First-principles data

formula, space group, system, theory, result
BaPt(AsO4)2, P-3, -, r²SCAN, isochoric heat capacity (50 K) 48 J/(mol K); isochoric heat capacity (100 K) 104 J/(mol K); isochoric heat capacity (200 K) 176 J/(mol K); isochoric heat capacity (298 K) 218 J/(mol K); isochoric heat capacity (600 K) 271 J/(mol K); isochoric heat capacity (1000 K) 288 J/(mol K)
Sr2GeSi, Amm2, -, r²SCAN, energy above hull 6 meV/atom; cohesive energy 3.66 eV/atom; states at Fermi level 0.27 per eV per atom; unenhanced Sommerfeld coefficient 2.52 mJ/(mol K²); density 4.06 g/cm³
Mn8VHf3, Cm, -, r²SCAN, energy above hull 84 meV/atom; cohesive energy 4.23 eV/atom; states at Fermi level 0.62 per eV per atom; unenhanced Sommerfeld coefficient 17.6 mJ/(mol K²); density 9.22 g/cm³; formation energy with spin-orbit coupling -0.103 eV/atom
Pt2Te, Cmcm, -, r2SCAN+rVV10, energy above hull 85 meV/atom; cohesive energy 5.08 eV/atom; states at Fermi level 0.64 per eV per atom; unenhanced Sommerfeld coefficient 4.53 mJ/(mol K²); density 13.85 g/cm³; formation energy with spin-orbit coupling -0.125 eV/atom
Au2ScGdGe2, P3m1, -, r²SCAN, energy above hull 2 meV/atom; cohesive energy 4.61 eV/atom; states at Fermi level 0.15 per eV per atom; unenhanced Sommerfeld coefficient 2.10 mJ/(mol K²); density 10.27 g/cm³; formation energy with spin-orbit coupling -0.856 eV/atom
CsCl-type AgGd, -, -, r²SCAN, energy above hull 0.0 meV/atom; cohesive energy 3.71 eV/atom; states at Fermi level 0.57 per eV per atom; unenhanced Sommerfeld coefficient 2.70 mJ/(mol K²); density 8.99 g/cm³
AgLaOTe, P4/nmm, element: Ag, "r2SCAN, harmonic", ratio of the lowest phonon gap's upper edge to its lower (1 if there is no gap) by r2SCAN 1.28; zero-point energy by r2SCAN 29.7 meV per atom; vibrational entropy at 298 K by r2SCAN 154.8 J/(mol K); mean frequency of Ag's vibrations by r2SCAN 73 cm⁻¹; mean force constant of Ag by r2SCAN 40 N/m; root-mean-square displacement of Ag along one axis at 0 K by r2SCAN 0.0499 Å
Ni2ZrSi2, I4/mmm, -, PBEsol+DMFT, electronic heat capacity coefficient γ 6.380 mJ/(mol K²)